r2SCAN run on intermetallic MgAg7Al4 (P-3m1) finished: unit cell volume (Z = 1) = 198.8 Å³, volume per atom = 16.57 Å³
PBE run on CsGeI3 (cesium germanium triiodide) (P2_1/m) finished: volume of the conventional unit cell (Z = 2) = 493.5 Å³
PBE run on S1 Te2 Zn3 (Cm) finished: cell volume V (24 atoms) = 624.0 Å³
PBEsol run on zirconium titanium molybdenum nitride (Zr2Ti4MoN7) (C2/m) finished: cell volume V = 283.9 Å³, number of formula units Z = 2, volume per atom = 10.14 Å³
PET-MAD-S 1.6 (machine-learned potential) run on cubic barium chloride (Fm-3m) finished: unit cell volume (12 atoms) = 395.3 Å³
r2SCAN run on Cu2Au8Al3 (Cmmm) finished: unit cell volume = 445.1 Å³, number of atoms in the cell = 26
PBE run on CsCl-type IrAl finished: unit cell volume (Z = 1) = 27.42 Å³
r2SCAN+rVV10 run on La2PBr2 (P-3m1) finished: cell volume (5 atoms) = 157.2 Å³